formula  symmetry  theory  result
K2LiAs3O9  Pn-3  DFT-r2SCAN  volume of the unit cell (60 atoms) 698.4 Å³
Rb4AsF  R-3m  DFT-PBEsol  unit-cell volume (hexagonal axes) 621.8 Å³; number of formula units Z 3
Ga2IrO6  C2  DFT-HSE06  unit-cell volume (Z = 6) 550.8 Å³; volume per atom 10.20 Å³
Y3GaN  Pm-3m  DFT-r2SCAN  unit cell volume (Z = 1) 106.3 Å³; volume per atom 21.26 Å³
CaMo2O4  I41/amd  DFT-HSE06  volume of the unit cell 340.2 Å³; number of atoms in the cell 28; volume per atom 12.15 Å³
CdGeN2  Pna21  DFT-r2SCAN  unit cell volume 209.9 Å³; number of atoms in the cell 16
AlInGe2O7  Imma  TM  cell volume V 437.6 Å³; number of atoms in the cell 44; volume per atom 9.945 Å³
ordered KSeTe0.5S0.5P  P1  DFT-PBEsol  unit-cell volume 257.3 Å³; number of atoms in the cell 8; volume per atom 32.16 Å³
Co2TiSi  Fm-3m  PBE+D3  conventional cell volume (16 atoms) 183.5 Å³
Bi2S2ICl  P3m1  r2SCAN+D3(BJ)  unit cell volume 364.3 Å³; number of formula units Z 2
V2GaN  P63/mmc  DFT-PBEsol  unit cell volume (8 atoms) 91.04 Å³
HfVO4  Pc  DFT-r2SCAN  unit cell volume 126.3 Å³; number of formula units Z 2; volume per atom 10.52 Å³